r2SCAN+rVV10 predicts that Cu2Bi4Te in R-3m, no. 166 has a conventional cell volume (hexagonal axes) of 1205 Å³ and a number of formula units Z of 6.